Simulation summary

Cu2WSe4 (I-42m) by hybrid DFT (HSE06) → calculated least direct gap 2.11 eV
CdGa2GeAs4 (I-42m) by hybrid DFT (HSE06) → calculated least direct gap 0.91 eV